Compound	Space group	Method	Remark	Magnetic moment [μB/formula unit]
Hg2As2O7	C2/c	r2SCAN	-	0.00
CsFeS2	Immm	B3LYP	-	0.00
Li2TiF6 (lithium hexafluorotitanate)	P4_2/mnm	HSE06	-	0.00
Tl2ZnSe2S2	C2	vdW-DF-cx	-	0.00
Cs2Sr2PuO6	C2/m	r2SCAN+U	-	2.00
ZrTiV2O8	Cm	HSE06	another spin order may be lower	2.00
TiCd2	P63/mmc	PBE	doubtful; another spin order may be lower	1.47
YCrO3	Pnma	r2SCAN	not the ground state	3.0
Fe12CoNi3	Pm-3m	HSE06	another spin order may be lower	38.95
Mg5CuNi2O8	P4/mmm	PBEsol	other calculations of this phase find no net moment	1.90
Mg2Hf3Ta2N8H2	R-3m	r2SCAN	-	0.00
Hf3Zr2Pb2B8	P-6m2	r2SCAN	-	0.00